{"formula": "TaZrInN4", "sg": "R3m", "xc": "DFT-r2SCAN", "total spin moment [μB per formula unit]": 0.00}
{"formula": "Sn6Au3La2", "sg": "I4mm", "xc": "DFT-r2SCAN", "total spin moment [μB per formula unit]": 0.00}
{"formula": "Sn2CoO5", "sg": "Cmcm", "xc": "r2SCAN+U", "total spin moment [μB per formula unit]": 0.00}
{"formula": "Ti2S", "sg": "Pnnm", "xc": "DFT-r2SCAN", "total spin moment [μB per formula unit]": 0.00}
{"formula": "CrFrS2", "sg": "R-3m", "xc": "DFT-r2SCAN", "remark": "another spin order may be lower", "total spin moment [μB per formula unit]": 3.0}
{"formula": "MnTl3Br5", "sg": "Cmcm", "xc": "r2SCAN+rVV10", "total spin moment [μB per formula unit]": 0.00}
{"formula": "ScGaS3", "sg": "Pmn21", "xc": "DFT-r2SCAN", "total spin moment [μB per formula unit]": 0.00}
{"formula": "InTeCl", "sg": "Pmmn", "xc": "optB86b-vdW", "total spin moment [μB per formula unit]": 0.00}